First-principles data

monoclinic PbLaSnF7 (#8) / DFT-r2SCAN / atomic volume: 15.8 Å³ per atom
rhombohedral RbTbSe2 (#166) / DFT-PBE / mass per unit volume: 5.32 g/cc / energy relative to competing phases: -161 meV atom⁻¹